Formula  Space group  Theory  Volume of the conventional unit cell (12 atoms) [Å³]
B3NAs2  P3m1  PBE  136.4